Formula, Space group, Method, Result
LiCo2Ge, "Fm-3m, #225", r²SCAN, elastic shear modulus 105 GPa; tensile modulus 249 GPa; Poisson's ratio 0.18; mass density 7.61 g/cm3; bulk modulus (K) 131 GPa; universal anisotropy index A^U 0.34
Li3Ag2AuGa4Al2O12, C2/m, r²SCAN, elastic shear modulus 68 GPa; tensile modulus 178 GPa
Ba5Sn4, "C2/m, #12", r²SCAN, elastic shear modulus 17.0 GPa; tensile modulus 42.0 GPa; Poisson's ratio 0.24; mass density 5.20 g/cm3; bulk modulus (K) 25.4 GPa; universal anisotropy index A^U 0.78
Ba3Ta2O8, "R-3m, #166", r²SCAN, elastic shear modulus 28 GPa; tensile modulus 74 GPa
Pt3AuO6, "Cmmm, #65", r²SCAN, elastic shear modulus 41.6 GPa; tensile modulus 118 GPa; Poisson's ratio 0.41; mass density 12.3 g/cm3; bulk modulus (K) 219 GPa; universal anisotropy index A^U 15
Y4Mg5Co2, P2/m, r²SCAN, elastic shear modulus 16.7 GPa; tensile modulus 44.4 GPa; Poisson's ratio 0.33; mass density 3.64 g/cm3; bulk modulus (K) 43.0 GPa; universal anisotropy index A^U 0.91
YMg5Ag, Cmcm, r²SCAN, elastic shear modulus 24.2 GPa; tensile modulus 62.1 GPa; Poisson's ratio 0.28; mass density 3.31 g/cm3; bulk modulus (K) 47.3 GPa; universal anisotropy index A^U 1.6
Ca3Ir2Zn9, "Immm, #71", r²SCAN, elastic shear modulus 33.8 GPa; tensile modulus 88.0 GPa; Poisson's ratio 0.30; mass density 7.30 g/cm3; bulk modulus (K) 72.3 GPa; universal anisotropy index A^U 0.71
Y2FeC2, C2/m, r²SCAN, elastic shear modulus 56.4 GPa; tensile modulus 142 GPa; Poisson's ratio 0.26; mass density 5.34 g/cm3; bulk modulus (K) 98.7 GPa; universal anisotropy index A^U 1.0
Sc8Ni2Ru, "C2/m, #12", r²SCAN, elastic shear modulus 27.7 GPa; tensile modulus 74.8 GPa; Poisson's ratio 0.35; mass density 4.44 g/cm3; bulk modulus (K) 83.3 GPa; universal anisotropy index A^U 0.31
LaFeGe2O7, "P21/c, #14", r2SCAN+U, elastic shear modulus 54.2 GPa; tensile modulus 143 GPa; Poisson's ratio 0.32; mass density 5.26 g/cm3; bulk modulus (K) 133 GPa; universal anisotropy index A^U 0.66
Li2GeS3, Cmc21, r²SCAN, elastic shear modulus 18 GPa; tensile modulus 46 GPa
La8CuIn2, "C2/m, #12", r²SCAN, elastic shear modulus 15.1 GPa; tensile modulus 40.1 GPa; Poisson's ratio 0.33; mass density 6.66 g/cm3; bulk modulus (K) 38.0 GPa; universal anisotropy index A^U 0.73
La2AgN, "Cmcm, #63", r²SCAN, elastic shear modulus 30.9 GPa; tensile modulus 81.1 GPa; Poisson's ratio 0.31; mass density 7.28 g/cm3; bulk modulus (K) 71.9 GPa; universal anisotropy index A^U 0.17
Cs2SbCl6, "I41/amd, #141", r2SCAN+rVV10, elastic shear modulus 7.8 GPa; tensile modulus 19.7 GPa; Poisson's ratio 0.26; mass density 3.63 g/cm3; bulk modulus (K) 13.8 GPa
CaGe3, "I4/mmm, #139", r²SCAN, elastic shear modulus 33.4 GPa; tensile modulus 83.3 GPa; Poisson's ratio 0.25; mass density 5.15 g/cm3; bulk modulus (K) 54.8 GPa; universal anisotropy index A^U 0.19